compound	space group	case	theory	remark	result
CuSeO4 (cupric selenate)	Pnma, #62	-	r2SCAN meta-GGA	-	highest mode slope 1.5 cm-1/GPa; highest mode Gruneisen parameter 0.10; least Gruneisen parameter of modes from 50 cm-1 -0.8; bulk modulus 58 GPa
HfMoO4	I41/amd, #141	-	r2SCAN+U	-	net magnetic moment 0.33 μB/atom
pyrochlore-type lanthanum zirconium oxide	-	-	an optimally tuned hybrid (PBE-based)	-	tuned share of exact exchange at short range 24.9 %; spread of the Wannier function that it's tuned on 1.34 Å²
Hf3Mn2In	Cmmm	-	HSE06 hybrid DFT	-	theoretical band gap 0.00 eV
SrAsS3	P21/c, #14	-	HSE06 hybrid DFT	-	electronic permittivity 4.91; refractive index 2.22; birefringence 0.042; reflectance below the gap 0.143; electronic polarisability 16.8 Å³ per formula unit
MgFe2PdO6	R3	-	r2SCAN+U	-	rms displacement at 298 K (O, c) 0.073 Å; rms displacement at 298 K (O, perpendicular to c) 0.068 Å
La2Zn4InSi3	P-4m2, #115	-	r2SCAN meta-GGA	-	formation energy -0.44 eV/atom
ZrSn2S5Se	P3m1, #156	-	DFT-LDA	-	formation energy -0.88 eV/atom
Sc3RhIr2	P4/mmm, #123	-	r2SCAN meta-GGA	-	electrons per atom (filled shells, Sc 3d) 1.8; band centre from the Fermi level (filled shells, Sc 3d) -3.01 eV; electrons per atom (filled shells, Rh 4d) 8.4; band centre from the Fermi level (filled shells, Rh 4d) -2.96 eV; electrons per atom (filled shells, Ir 5d) 8.1; band centre from the Fermi level (filled shells, Ir 5d) -3.23 eV
rutile tin(IV) oxide	-	Nb_Sn–V_Sn pair	r2SCAN meta-GGA	Nb_Sn–v_Sn can rearrange into a lower defect	lowest energy found relative to the nearest pair (charge -3, 4.76 Å apart) 2.02 eV
K3AgHf3S8	R-3m, #166	-	r2SCAN meta-GGA	-	volume 24.2 Å³/atom
Ca2Hf3O8	C2/m, #12	at 300 K	r2SCAN meta-GGA	-	lattice thermal conductivity (a) 5.6 W/(m K); lattice thermal conductivity (b) 7.2 W/(m K); lattice thermal conductivity (c) 9.0 W/(m K)